Simulation summary

Crystal	Space group	Method	Remark	Result
InSbO2	R-3m	PBEsol	-	unit cell volume (hexagonal axes) 190.3 Å³; number of atoms in the cell 12; volume per atom 15.86 Å³
Cs2PbSi	Cmcm	optB88-vdW	doubtful: it relaxed to a cell whose proportions differ from the given one's by over 8%	volume of the conventional unit cell (Z = 4) 747.3 Å³
TaWO₄	Pmn2₁, #31	PBEsol	-	unit-cell volume 135.6 Å³; number of atoms in the cell 12
Pt₄AlGa₃Ge₄	P4̄3m, #215	HSE06	-	conventional cell volume 211.4 Å³; number of formula units Z 1
MnTe₅	P2/m, #10	HSE06	-	volume of the unit cell 187.6 Å³; number of atoms in the cell 6
Ti3Mo2Pt	P4/mmm	PET-OMat-S (machine-learned potential)	-	unit cell volume 94.69 Å³; number of formula units Z 1
CaYCuSi	F-43m	r2SCAN+rVV10	-	volume of the unit cell (16 atoms) 342.6 Å³
Tl2InGaTe4	I-42m	r2SCAN+rVV10	-	volume of the unit cell 508.2 Å³; number of formula units Z 2